DFT results

At the the Bethe-Salpeter equation (on r²SCAN's bands, from G0W0's gap) level, beryllium carbonate (BeCO₃) [P3₁21] (gap: G0W0) shows a calculated excitation energy of the lowest bright exciton (using the G0W0 quasiparticle gap) of 8.22 eV.
According to a test of r²SCAN's magnetic order (no splitting calculated), CuMn(TeO3)2 [P21/c] has a mean altermagnetic spin-splitting energy calculated with the HSE06 hybrid functional of 0.000 eV.
At the r²SCAN+rVV10 level, Pt₂Al [Pnma] shows a ρ_calc of 15.97 g/cm^3, an energy relative to competing phases of -10 meV per atom, a cohesive energy of 6.22 eV atom⁻¹ and a DOS(E_F) of 0.36 per eV per atom.
At the r²SCAN level, Zr6Pd2Pt [I4/mcm] shows a formation energy per atom of -0.59 eV atom⁻¹.
At the r²SCAN+rVV10 level, Fr₂PoSe₄ [Cmcm] shows a ρ_calc of 6.19 g/cm^3.
According to r²SCAN+D4, N₂S₃Cl [P1̄] has a ρ_calc of 2.31 g/cm^3 and an energy relative to competing phases of 370 meV per atom.
According to HSE06@PBE, a two-dimensional crystal of Janus SnSSe [P3m1] (2-layer stack) has a calculated smallest valence-to-conduction band gap at the same k-point of 1.880 eV.
At the GGA-PBE level, HfZrTi2N4 [I-4m2] shows an electronic density of states near the Fermi level (within about 0.2 eV) of 0.406 states/eV per atom.
According to a test of r²SCAN+U's magnetic order (no splitting calculated), LiMnVO₄ [Cmcm] has a mean altermagnetic spin-splitting energy calculated with the HSE06 hybrid functional of 0.000 eV.
According to GGA-PBE, NiCu [I4₁/amd] (remark: doubtful: it includes the strain energy of another functional's geometry) has a formation energy per atom of 0.05 eV atom⁻¹.
According to r²SCAN+rVV10, MoTcN₁₀Cl₄ [Cm] has a maximum local magnetic moment of 0.09 μ_B, a J_s of 0.01 T, an unsigned degree of spin polarisation at E_F of 12 % and a min(E_non-FM) − E_FM of 8 meV per magnetic atom.
According to r²SCAN+rVV10, K₃Nb₃O₆(BO₃)₂ [P31m] has a static k value of 25.6.
At the PBE0@PBE level, NaLaZr₂O₆ [I4̄2m] shows a calculated smallest valence-to-conduction band gap at the same k-point of 6.439 eV.
According to GGA-PBE, Cu₂BiSbS₄ [P2₁/m] has a reciprocal of the direction-averaged inverse hole effective mass of 1.292 m0.
At the PW91 level, MgLa6Pb [P1] shows a calculated VBM–CBM gap of 0.00 eV.
At the HSE level, Ho₂CrO₆ [C2/c] (remark: 4f levels left out) shows a calculated minimum direct energy gap of 2.12 eV.